Computed values

HSE06+BSE predicts that BiGaF6 (space group R-3) (+1% biaxial strain in the (11-20) plane) has a binding energy of the lowest direct exciton of 1.309 eV, an energy of the lowest bright exciton of 5.332 eV and a refractive index at 589 nm with excitons of 1.694.
r²SCAN predicts that intermetallic Sc$_{2}$RhPt$_{9}$ (space group #123) has a resistivity times mean free path along worst axis of 20.5 ×10⁻¹⁶ Ω m² and a spin polarisation of current of 7 %.
r2SCAN+rVV10 gives La$_{4}$GeTe$_{2}$Se (space group #10) a states at Fermi level with spin-orbit coupling of 0.44 per eV per atom.
r²SCAN predicts that BaWO$_{4}$ (barium tungsten oxide) (space group #141) has a transverse speed of sound in a polycrystal of 1.559 km/s and an elastic Debye temperature of 195.5 K.
r2SCAN+U predicts that MgTi$_{3}$V$_{5}$O$_{16}$ (magnesium titanium vanadium oxide) (space group #1) has a field gradient Vzz (Mg) of 0.70 ×10²¹ V/m², a field gradient's asymmetry (Mg) of 0.37, a quadrupole coupling size (Mg) of 3.35 MHz and a highest NQR line (Mg) of 0.978 MHz.
r²SCAN gives intermetallic Sr$_{2}$IrGa$_{7}$ (space group #115) a mean Bader charge (Sr) of 1.37 e, a mean Bader charge (Ir) of -1.24 e and a mean Bader charge (Ga) of -0.21 e.
r²SCAN gives Mg$_{3}$Mn$_{4}$S$_{8}$ (magnesium manganese sulfide) (space group #12) (remark: metallic, and in good metals electrons carry most of the heat) a bulk over shear modulus of 1.62, a longitudinal sound speed of 6.21 km/s, a transverse sound speed of 3.61 km/s, a mean sound speed of 4.01 km/s, a Debye temperature of 455 K and a minimum lattice thermal conductivity of 1.1 W/(m K).
r2SCAN+SOC gives Cs$_{2}$CdGeS$_{4}$ (space group #70) a valence spin splitting of 0.00 meV, a valence spin splitting coefficient α of 0.00 eV Å, a conduction spin splitting of 0.00 meV and a conduction spin splitting coefficient α of 0.00 eV Å.
r²SCAN predicts that CaHfWO$_{6}$ (calcium hafnium tungsten oxide) (space group #163) (at 300 K) has a median free path (heat carriers) of 27 nm, a median speed (heat carriers) of 2.4 km/s and a median lifetime (heat carriers) of 9.8 ps.
r2SCAN+rVV10 gives Cs$_{2}$LiScAs$_{2}$ (cesium lithium scandium arsenide) (space group #72) an energy above hull of 0.0 meV/atom, a cohesive energy of 3.25 eV/atom and a density of 4.20 g/cm³.
r2SCAN+rVV10 gives C$_{14}$H$_{14}$BrNO$_{5}$ (space group #4) a quadrupole coupling size (Br) of 554 MHz and a highest NQR line (Br) of 277 MHz.
PET-MAD-S 1.6 (machine-learned potential) predicts that Y$_{2}$In$_{2}$S (yttrium indium sulfide) (space group #166) (-1% biaxial strain in the (0001) plane) (remark: without LO-TO splitting) has a highest zone-center phonon of 323 cm-1.
r2SCAN+rVV10 predicts that an YSi$_{2}$(10$\bar{1}$0) [P6/mmm]/NaHoS$_{2}$(10$\bar{1}$4) [R$\bar{3}$m] junction has a shortest distance across of 2.76 Å and an interface dipole of 0.94 eV.
r2SCAN, from the Fermi surface gives A15 V$_{3}$Ge a mean plasma frequency of 3.52 eV.
r²SCAN gives intermetallic Mg$_{3}$TaIr$_{4}$ (space group #123) a plasma frequency of 5.19 eV, a rms Fermi velocity of 8.31 ×10⁵ m/s, a resistivity times mean free path of 16.0 ×10⁻¹⁶ Ω m², a lowest plasma frequency of 4.83 eV, a highest plasma frequency of 5.84 eV and a resistivity times mean free path along best axis of 12.5 ×10⁻¹⁶ Ω m².
r2SCAN+rVV10 with HSE06 band edges predicts that MoTeS/Mo$_{0.25}$W$_{0.75}$Te$_{2}$ bilayer (remark: unreliable, as it has next to no gap) has an electron barrier from the lower sheet into the upper of -0.985 eV.